Calculated properties

| Crystal | Symmetry | Functional | Remark | Bulk over shear modulus | Longitudinal sound speed [km/s] | Transverse sound speed [km/s] | Mean sound speed [km/s] | Debye temperature [K] | Minimum lattice thermal conductivity [W/(m K)] |
|---|---|---|---|---|---|---|---|---|---|
| scandium zirconium telluride ScZr<sub>4</sub>Te<sub>8</sub> | R-3m, rhombohedral | r2SCAN+rVV10 | metallic, and in good metals electrons carry most of the heat | 1.53 | 3.79 | 2.24 | 2.48 | 240 | 0.49 |
| intermetallic BaSrMgBi<sub>2</sub> | Cmc2<sub>1</sub>, orthorhombic | r2SCAN+rVV10 | - | 1.58 | 3.07 | 1.80 | 1.99 | 178 | 0.33 |
| Mg₂MnWO₆ | R3, no. 146 | r2SCAN+U | - | 2.15 | 6.39 | 3.42 | 3.82 | 514 | 1.5 |
| ordered YIn<sub>1.5</sub>Ga<sub>1.5</sub> | Pmmm, orthorhombic | r2SCAN meta-GGA | metallic, and in good metals electrons carry most of the heat | 2.01 | 3.99 | 2.19 | 2.44 | 259 | 0.59 |
| VPb<sub>2</sub>OF<sub>6</sub> | C2/c, monoclinic | r2SCAN+U | - | 2.71 | 3.40 | 1.69 | 1.90 | 231 | 0.63 |
| Y<sub>8</sub>As<sub>4</sub>P<sub>3</sub>S | R-3m, rhombohedral | r2SCAN meta-GGA | metallic, and in good metals electrons carry most of the heat | 1.41 | 5.83 | 3.52 | 3.89 | 404 | 0.87 |
| PtMgTeO<sub>6</sub> | P-31c, trigonal | r2SCAN meta-GGA | - | 1.81 | 5.69 | 3.21 | 3.57 | 473 | 1.3 |
| NpIr2 | Fd-3m | r2SCAN meta-GGA | metallic, and in good metals electrons carry most of the heat | 2.31 | 4.18 | 2.19 | 2.45 | 278 | 0.69 |